Simulation summary

[DFT-PBEsol] Be2Si2PAs3 (space group C2, #5): volume of the unit cell (16 atoms) = 290.2 Å³
[DFT (r2SCAN)] Pd16SbP5 (space group P-1, #2): volume of the unit cell = 326.7 Å³, number of formula units Z = 1, volume per atom = 14.85 Å³